Calculated properties

compound  symmetry  method  result
Al₂WO₆  P312  r2SCAN+rVV10  unit cell volume (9 atoms) 85.23 Å³; volume per atom 9.470 Å³
In₄B₉Se₉  P1̄  r2SCAN  conventional cell volume (44 atoms) 1144 Å³
HgO (mercuric oxide)  P6₃mc  PET-OMat-S (machine-learned potential)  cell volume V (20 atoms) 373.5 Å³; volume per atom 18.67 Å³
La3Co2C3  Pm  r2SCAN  volume of the unit cell 578.6 Å³; number of formula units Z 4